* rhombohedral Ga1 O3 Rh1 in R-3: r2SCAN meta-GGA root-mean-square displacement of gallium along the c axis at 298 K 0.064 Å, square root of the mean-square displacement (MSD) of Ga along an axis normal to c at 298 K 0.059 Å, root-mean-square displacement of rhodium along the c axis at 298 K 0.052 Å, square root of the mean-square displacement (MSD) of Rh along an axis normal to c at 298 K 0.048 Å, root-mean-square displacement of oxygen along the c axis at 298 K 0.069 Å, square root of the mean-square displacement (MSD) of O along an axis normal to c at 298 K 0.063 Å
* orthorhombic Au1 N1 Sr2 in Cmcm: r2SCAN meta-GGA root-mean-square displacement of nitrogen atoms along a at 298 K 0.100 Å, √⟨u_b²⟩ of N at 298 K 0.103 Å, root-mean-square displacement of nitrogen along the c axis at 298 K 0.103 Å
* tetragonal CsN3: r2SCAN meta-GGA root-mean-square displacement of cesium along the c axis at 298 K 0.165 Å, square root of the mean-square displacement (MSD) of Cs along an axis normal to c at 298 K 0.188 Å, root-mean-square displacement of nitrogen along the c axis at 298 K 0.226 Å, square root of the mean-square displacement (MSD) of N along an axis normal to c at 298 K 0.188 Å
* CsAlBP2O8(OH) in P21/c: r2SCAN meta-GGA root-mean-square displacement of hydrogen atoms along a at 298 K 0.142 Å, √⟨u_b²⟩ of H at 298 K 0.215 Å, root-mean-square displacement of hydrogen along the c axis at 298 K 0.148 Å, root-mean-square displacement of boron atoms along a at 298 K 0.073 Å, √⟨u_b²⟩ of B at 298 K 0.073 Å, root-mean-square displacement of boron along the c axis at 298 K 0.083 Å
* triclinic K6 O5 Pb2 in P-1: r2SCAN meta-GGA root-mean-square displacement of oxygen atoms along a at 298 K 0.138 Å, √⟨u_b²⟩ of O at 298 K 0.129 Å, root-mean-square displacement of oxygen along the c axis at 298 K 0.124 Å
* monoclinic Mg3 Mo1 N4 in C2/m: r2SCAN meta-GGA root-mean-square displacement of nitrogen atoms along a at 298 K 0.076 Å, √⟨u_b²⟩ of N at 298 K 0.071 Å, root-mean-square displacement of nitrogen along the c axis at 298 K 0.073 Å
* chernovite (YAsO4): r2SCAN meta-GGA root-mean-square displacement of yttrium along the c axis at 298 K 0.059 Å, square root of the mean-square displacement (MSD) of Y along an axis normal to c at 298 K 0.069 Å, root-mean-square displacement of arsenic along the c axis at 298 K 0.053 Å, square root of the mean-square displacement (MSD) of As along an axis normal to c at 298 K 0.067 Å, root-mean-square displacement of oxygen along the c axis at 298 K 0.077 Å, square root of the mean-square displacement (MSD) of O along an axis normal to c at 298 K 0.097 Å
* orthorhombic Nb1 Pd2 Sc1 Sn2 in Pmn21: r2SCAN meta-GGA root-mean-square displacement of palladium atoms along a at 298 K 0.071 Å, √⟨u_b²⟩ of Pd at 298 K 0.072 Å, root-mean-square displacement of palladium along the c axis at 298 K 0.071 Å, root-mean-square displacement of tin atoms along a at 298 K 0.072 Å, √⟨u_b²⟩ of Sn at 298 K 0.073 Å, root-mean-square displacement of tin along the c axis at 298 K 0.071 Å